- trigonal ScMnBi2 (space group P-3m1): r²SCAN with spin-orbit coupling in second variation magnetocrystalline anisotropy constant K (r2SCAN) 2.13 MJ/m³, r2SCAN MAE per magnetic atom 1.380 meV, orbital magnetic moment of the most magnetic atom (r2SCAN) 0.059 μB